Crystal; Space group; Functional; Elastic constant (C44) [GPa]; Elastic constant (C55) [GPa]; Elastic constant (C66) [GPa]; Elastic constant (C15) [GPa]; Elastic constant (C25) [GPa]; Elastic constant (C35) [GPa]
monoclinic Ba-Ca-Pt compound Ba2Ca3Pt2; C2/m; DFT-r2SCAN; 15.8; 9.4; 18.1; 4.1; -0.7; 9.2